Calculated properties

[spin-polarised G0W0@r²SCAN (with PBEsol+U's spin-orbit coupling added)] titanium sesquioxide in No. 60, start: r²SCAN: CBM spin splitting (G0W0+SOC, r²SCAN starting point) = 0.00 eV, spin-orbit-corrected offset of the lowest empty d level above EC in single-shot GW starting from r2SCAN = 0.00 eV
[spin-polarised G0W0@r²SCAN (with r²SCAN+U's spin-orbit coupling added)] calcite-type vanadium borate in No. 167, start: r²SCAN: CBM spin splitting (G0W0+SOC, r²SCAN starting point) = 1.32 eV, spin-orbit-corrected offset of the lowest empty d level above EC in single-shot GW starting from r2SCAN = 0.00 eV